{"compound": "Al3 La1 Rh1", "space_group": "I4mm, no. 107", "method": "r2SCAN", "energy above hull [meV/atom]": 73, "cohesive energy [eV/atom]": 4.76, "states at Fermi level [per eV per atom]": 0.60, "unenhanced Sommerfeld coefficient [mJ/(mol K²)]": 7.05, "density [g/cm³]": 5.32}
{"compound": "defect chalcopyrite manganese gallium selenide (MnGa2Se4)", "method": "r2SCAN", "isochoric heat capacity (50 K) [J/(mol K)]": 59.5, "isochoric heat capacity (100 K) [J/(mol K)]": 114.1, "isochoric heat capacity (200 K) [J/(mol K)]": 154.0, "isochoric heat capacity (298 K) [J/(mol K)]": 164.5, "isochoric heat capacity (600 K) [J/(mol K)]": 172.2, "isochoric heat capacity (1000 K) [J/(mol K)]": 173.6}
{"compound": "As4 Ir3 La2 Mg1", "space_group": "P-4m2, no. 115", "method": "r2SCAN", "energy above hull [meV/atom]": 76, "cohesive energy [eV/atom]": 5.17, "states at Fermi level [per eV per atom]": 0.34, "unenhanced Sommerfeld coefficient [mJ/(mol K²)]": 8.0, "density [g/cm³]": 10.07, "formation energy with spin-orbit coupling [eV/atom]": -0.919}
{"compound": "F10 Sr1 Te2", "space_group": "C2/c, no. 15", "method": "r2SCAN+rVV10", "isochoric heat capacity (50 K) [J/(mol K)]": 74, "isochoric heat capacity (100 K) [J/(mol K)]": 150, "isochoric heat capacity (200 K) [J/(mol K)]": 237, "isochoric heat capacity (298 K) [J/(mol K)]": 276, "isochoric heat capacity (600 K) [J/(mol K)]": 309, "isochoric heat capacity (1000 K) [J/(mol K)]": 318}
{"compound": "Hf1 Pt1 Si1", "space_group": "Pnma, no. 62", "method": "r2SCAN", "lowest optical phonon at the zone centre (negative if imaginary) [cm⁻¹]": 74.06, "mean linear thermal expansion coefficient at 300 K [10⁻⁶/K]": 7.806, "mean Grüneisen parameter at 300 K": 2.066, "heat capacity at constant pressure at 300 K [J/(mol K)]": 69.06, "entropy at 298.15 K [J/(mol K)]": 94.68}
{"compound": "La3Ir3O11", "space_group": "Pn-3", "method": "r2SCAN", "vibrational entropy (50 K) [J/(mol K)]": 29, "vibrational entropy (100 K) [J/(mol K)]": 97, "vibrational entropy (200 K) [J/(mol K)]": 238, "vibrational entropy (298 K) [J/(mol K)]": 357, "vibrational entropy (600 K) [J/(mol K)]": 617, "vibrational entropy (1000 K) [J/(mol K)]": 824}
{"compound": "YPd4Sn12", "space_group": "Im-3", "method": "r2SCAN", "energy above hull [meV/atom]": 77, "cohesive energy [eV/atom]": 3.79, "states at Fermi level [per eV per atom]": 0.44, "unenhanced Sommerfeld coefficient [mJ/(mol K²)]": 17.5, "density [g/cm³]": 7.69, "formation energy with spin-orbit coupling [eV/atom]": -0.278}
{"compound": "YPd5Al2", "space_group": "I4/mmm", "method": "r2SCAN", "energy above hull [meV/atom]": 0.0, "cohesive energy [eV/atom]": 4.93, "states at Fermi level [per eV per atom]": 0.24, "unenhanced Sommerfeld coefficient [mJ/(mol K²)]": 4.48, "density [g/cm³]": 8.92}
{"compound": "MoPt2Se3Te3", "space_group": "P3m1", "method": "PBEsol+DMFT", "electronic heat capacity coefficient γ [mJ/(mol K²)]": 6.498}
{"compound": "iron diphosphide (FeP2)", "space_group": "Immm, no. 71", "method": "PBEsol+DMFT", "electronic heat capacity coefficient γ [mJ/(mol K²)]": 2.379}
{"compound": "Ge3 Sr2 Zn1", "space_group": "P63/mmc, no. 194", "method": "r2SCAN", "energy above hull [meV/atom]": 3, "cohesive energy [eV/atom]": 3.38, "states at Fermi level [per eV per atom]": 0.09, "unenhanced Sommerfeld coefficient [mJ/(mol K²)]": 1.32, "density [g/cm³]": 5.11}
{"compound": "Cu1 Ni3", "space_group": "R-3m, no. 166", "method": "PBEsol+DMFT", "electronic heat capacity coefficient γ [mJ/(mol K²)]": 69.00}